{"formula": "Hg2GaBr", "sg": "P21/m", "xc": "r2SCAN+rVV10", "mean Bader basin volume V_Bader of Hg [Å3]": 26.6, "mean Bader basin volume V_Bader of Ga [Å3]": 20.5, "mean Bader basin volume V_Bader of Br [Å3]": 31.6}
{"formula": "GaRhSb", "sg": "F-43m", "xc": "r2SCAN", "mean Bader basin volume V_Bader of Rh [Å3]": 19.7, "mean Bader basin volume V_Bader of Ga [Å3]": 15.3, "mean Bader basin volume V_Bader of Sb [Å3]": 22.5}
{"formula": "MgZn4Ga", "sg": "F-43m", "xc": "r2SCAN", "mean Bader basin volume V_Bader of Mg [Å3]": 6.6, "mean Bader basin volume V_Bader of Zn [Å3]": 17.3, "mean Bader basin volume V_Bader of Ga [Å3]": 20.8}
{"formula": "ZnCuPd2", "sg": "P4/mmm", "xc": "r2SCAN", "mean Bader basin volume V_Bader of Pd [Å3]": 16.1, "mean Bader basin volume V_Bader of Cu [Å3]": 11.1, "mean Bader basin volume V_Bader of Zn [Å3]": 10.8}
{"formula": "C6H3B3F9K3", "sg": "P-1", "xc": "r2SCAN+rVV10", "mean Bader basin volume V_Bader of K [Å3]": 19.5, "mean Bader basin volume V_Bader of B [Å3]": 1.3, "mean Bader basin volume V_Bader of C [Å3]": 11.7, "mean Bader basin volume V_Bader of H [Å3]": 6.6, "mean Bader basin volume V_Bader of F [Å3]": 15.6}
{"formula": "C16H10O5", "sg": "Pc", "xc": "r2SCAN+rVV10", "mean Bader basin volume V_Bader of C [Å3]": 9.4, "mean Bader basin volume V_Bader of H [Å3]": 6.1, "mean Bader basin volume V_Bader of O [Å3]": 16.2}
{"formula": "Sn2AgCoSc2", "sg": "P3m1", "xc": "r2SCAN", "mean Bader basin volume V_Bader of Sc [Å3]": 12.2, "mean Bader basin volume V_Bader of Co [Å3]": 18.5, "mean Bader basin volume V_Bader of Ag [Å3]": 23.1, "mean Bader basin volume V_Bader of Sn [Å3]": 27.2}
{"formula": "ReScRa2O6", "sg": "Fm-3m", "xc": "r2SCAN", "mean Bader basin volume V_Bader of Ra [Å3]": 23.5, "mean Bader basin volume V_Bader of Sc [Å3]": 8.6, "mean Bader basin volume V_Bader of Re [Å3]": 10.2, "mean Bader basin volume V_Bader of O [Å3]": 12.6}
{"formula": "Cs3ScSb2", "sg": "Ibam", "xc": "r2SCAN+rVV10", "mean Bader basin volume V_Bader of Cs [Å3]": 43.4, "mean Bader basin volume V_Bader of Sc [Å3]": 14.3, "mean Bader basin volume V_Bader of Sb [Å3]": 62.4}
{"formula": "Ga2AtBr", "sg": "C2/m", "xc": "r2SCAN+rVV10", "mean Bader basin volume V_Bader of Ga [Å3]": 21.8, "mean Bader basin volume V_Bader of At [Å3]": 54.0, "mean Bader basin volume V_Bader of Br [Å3]": 40.1}
{"formula": "NaSn2P3O12", "sg": "R-3c", "xc": "r2SCAN", "mean Bader basin volume V_Bader of Na [Å3]": 9.4, "mean Bader basin volume V_Bader of Sn [Å3]": 9.3, "mean Bader basin volume V_Bader of P [Å3]": 2.7, "mean Bader basin volume V_Bader of O [Å3]": 16.7}
{"formula": "CuPdSrSi2", "sg": "I-4m2", "xc": "r2SCAN", "mean Bader basin volume V_Bader of Sr [Å3]": 17.1, "mean Bader basin volume V_Bader of Pd [Å3]": 20.5, "mean Bader basin volume V_Bader of Cu [Å3]": 15.1, "mean Bader basin volume V_Bader of Si [Å3]": 18.4}